C14Fe6La7Li in Amm2, double counting: fixed, bands: r2scan, kelvin: 600
functional: r2SCAN+DMFT at 600 K with a fixed double counting
magnetic-ion character at the poorer band edge in DMFT, set to 0 if gapless or if a wide band determines the gap: 0.00 %

Ni2Pd11InTe4 in P4/mmm, double counting: fixed, bands: pbesol, kelvin: 600
functional: PBEsol+DMFT at 600 K with a fixed double counting
magnetic-ion character at the poorer band edge in DMFT, set to 0 if gapless or if a wide band determines the gap: 0.00 %